| Compound | Space group | Method | Cell volume V (Z = 1) [Å³] |
|---|---|---|---|
| Sc4SnC2Se | P-6m2, no. 187 | optB86b-vdW | 137.7 |